crystal, space group, theory, directionally averaged hole effective mass (harmonic mean) [m₀]
rhombohedral Cs3Cu3As2, "R-3m, #166", LDA, 0.927